Computed values

Within r2SCAN+U, at the ground state's structure, Ac1 Cl4 La3 O4 [Pmm2] is found to have an estimated energy of the trivalent cerium 5d state below the bottom of the conduction band of -0.11 eV.
Within r2SCAN+U, at the ground state's structure, Al1 Gd3 O6 [Cmc21] is found to have an estimated energy of the trivalent cerium 5d state below the bottom of the conduction band of 0.57 eV.